Simulation summary

Crystal  Space group  Method  Result
orthorhombic NbW2  No. 63  r2SCAN meta-GGA  conventional cell volume 198.0 Å³; number of formula units Z 4
monoclinic Nb4Ta2Ti  No. 12  DFT (PBEsol)  conventional cell volume (14 atoms) 243.2 Å³
rhombohedral HfNNbSi  No. 160  DFT-LDA  conventional cell volume (hexagonal axes) 167.4 Å³; number of formula units Z 3
monoclinic C6H8N2  No. 14  r2SCAN+D3(BJ)  conventional cell volume (32 atoms) 273.0 Å³